Compound  Symmetry  Method  Atomic volume [Å³/atom]
Ag2AuF  R3m  r2SCAN  15.4
CsRbHfF6  P-31c  r2SCAN  23.1
ordered Ga0.5Al0.5P  Cm  r2SCAN  21.4
BaHfN2  P4/nmm  r2SCAN  17.9